Calculated properties

With MACE-MPA-0 (machine-learned potential), we obtain for In3Se2S2 (C2/m) a unit cell volume (14 atoms) of 364.8 Å³.